Calculated properties

Task: estimate the r²SCAN+rVV10 with HSE06 band edges result for substitutional Co on the Mg site (Co_Mg) in MgCdTe2 in Pmc21, no. 26.
Answer: transition level ε(0/−) measured from the VBM 1.88 eV and transition level ε(0/−) measured down from the CBM 0.54 eV